Within r²SCAN, Zr2S3Cl (space group R-3m) is found to have a square root of the Fermi-surface average of v_F² of 3.19 10⁵ m/s, an ωp,a of 2.75 eV, a plasma frequency along the b axis of 2.75 eV and a c-axis plasma frequency of 1.95 eV. Zr2GaC (space group P63/mmc) was studied in r²SCAN, where its square root of the Fermi-surface average of v_F² equals 5.77 10⁵ m/s, its ωp,a equals 4.61 eV, its plasma frequency along the b axis equals 4.61 eV and its c-axis plasma frequency equals 1.93 eV. Zr2Zn2Al (space group Cmmm) was studied in r²SCAN, where its square root of the Fermi-surface average of v_F² equals 3.97 10⁵ m/s, its ωp,a equals 2.74 eV, its plasma frequency along the b axis equals 2.83 eV and its c-axis plasma frequency equals 3.77 eV.